Computed values

CdPt$_{2}$Si$_{2}$ [C2/m, monoclinic] was studied in PET-OMAD-S (machine-learned potential), where its volume of the conventional unit cell equals 166.8 Å³, its number of atoms in the cell equals 10 and its volume per atom equals 16.68 Å³.